Simulation summary

DFT (r2SCAN) gives LaAuIn (P-62m) a phonon energy at 50% accumulation of the 77 K electrical resistivity of 8.4 meV. DFT (r2SCAN) gives monoclinic CoGe (C2/m) a phonon energy at 50% accumulation of the 77 K electrical resistivity of 14 meV. DFT (r2SCAN) gives ScGeSe (P4/nmm) a phonon energy at 50% accumulation of the 77 K electrical resistivity of 14 meV. DFT (r2SCAN) gives Dy2Al3Si2 (C2/m) a phonon energy at 50% accumulation of the 77 K electrical resistivity of 15 meV. PBEsol + spin-orbit coupling gives CaIr2Ge2 (I4/mmm) a phonon energy at 50% accumulation of the 77 K electrical resistivity of 12 meV. DFT (r2SCAN) predicts that CsCl-type PrMg has a phonon energy at 50% accumulation of the 77 K electrical resistivity of 8.1 meV. PBEsol + spin-orbit coupling predicts that NaAu2 (Fd-3m) has a phonon energy at 50% accumulation of the 77 K electrical resistivity of 7.7 meV. PBEsol + spin-orbit coupling predicts that pyrite CuTe2 has a phonon energy at 50% accumulation of the 77 K electrical resistivity of 8.6 meV. PBEsol + spin-orbit coupling predicts that SrPtGe3 (I4mm) has a phonon energy at 50% accumulation of the 77 K electrical resistivity of 12 meV.